1. SrCuSi2 [P21/m]: r²SCAN elastic constant C11 106 GPa, elastic constant C12 44.8 GPa, elastic constant C13 41.9 GPa, elastic constant C22 157 GPa, elastic constant C23 61.5 GPa, elastic constant C33 135 GPa
2. Sr6TeSe2S3 [C2/m]: r2SCAN and r2SCAN+rVV10 ion-clamped dielectric constant 4.67, ionic contribution to the dielectric constant 5.91, n 2.16, birefringence Δn 0.010, electronic zero-frequency reflectivity R(0) 0.135, electronic polarisability 47.0 Å³ per formula unit
3. orthorhombic Mg₂Pd₅Ag [Pbam]: r²SCAN absorption cross section per unit volume of a small sphere in water from 400 to 700 nm 19 μm²/μm³, absorption cross section per unit volume of a small sphere in water from 700 to 1350 nm 6.8 μm²/μm³
4. (102)-oriented tetragonal Ba₂CoF₆ surface [I4/mmm], half a plane of F termination above Ba: r2SCAN+U surface energy σ 0.56 J/m^2